DFT results

orthorhombic PdY2La [#62]
functional: r²SCAN
site moments (La): 0.09 μB
site moments (Y): 0.09 μB
site moments (Pd): 0.03 μB